cubic ZrOS | DFT (r2SCAN) | ΔE(VB1–VB2): 0.00 eV
YRhCu4 in No. 65 | DFT (r2SCAN) | ΔHf: -0.32 eV/atom